First-principles data

Compound & Space group & System & Functional & Calculated bandgap [eV] \\
\hline
monoclinic CaAl$_2$O$_4$ (010) & P2$_1$/m & slab thickness = 7.5 Å & HSE & 5.31 \\
monoclinic CaNb$_2$O$_3$(PO$_4$)$_2$ & C2/c & - & HSE & 4.15 \\